We ran DFT (r2SCAN) on the indium-strontium pair (In_Hf–Sr_Hf) in monoclinic hafnium dioxide (remark: the host may rearrange around In_Hf–Sr_Hf(0)) and found that its metastable transition level above valence band (+1/0) is -0.66 eV.